{"formula": "HgP2", "sg": "P43212", "xc": "PBEsol", "volume of the unit cell (Z = 8) [Å³]": 543.4}
{"formula": "NbTa2Te4", "sg": "Pm", "xc": "PBEsol", "unit cell volume [Å³]": 350.3, "number of atoms in the cell": 14}
{"formula": "C6Cr2FeSb2Te2", "sg": "P-3m1", "xc": "r2SCAN", "cell volume V [Å³]": 241.7, "number of atoms in the cell": 13}
{"formula": "As2F2SbV", "sg": "P-6m2", "xc": "PBE+D3(BJ)", "volume of the conventional unit cell (Z = 1) [Å³]": 99.54}
{"formula": "1T-hafnium(IV) selenide", "xc": "r2SCAN+rVV10", "unit cell volume [Å³]": 75.66, "number of formula units Z": 1}
{"formula": "AgScSe2", "sg": "P-3m1", "xc": "r2SCANh", "cell volume V [Å³]": 87.28, "number of atoms in the cell": 4, "volume per atom [Å³]": 21.82}
{"formula": "In2S5Te", "sg": "P1", "xc": "r2SCAN", "volume of the unit cell [Å³]": 231.8, "number of formula units Z": 1}
{"formula": "AgAl3Y4", "sg": "Pmmm", "xc": "HSE06", "unit-cell volume (8 atoms) [Å³]": 189.5}
{"formula": "F6MgMn2", "sg": "R3", "xc": "r2SCAN+U", "conventional cell volume (hexagonal axes) [Å³]": 364.2, "number of atoms in the cell": 27}
{"formula": "Sr2AlIn", "sg": "Cm", "xc": "r2SCAN+D4", "volume of the unit cell (8 atoms) [Å³]": 310.9}
{"formula": "SrCaHf2Sb4", "sg": "P2/m", "xc": "r2SCAN", "unit cell volume (8 atoms) [Å³]": 232.6}
{"formula": "ThMn12-type Fe12La", "xc": "r2SCAN", "unit cell volume (26 atoms) [Å³]": 355.4, "volume per atom [Å³]": 13.67}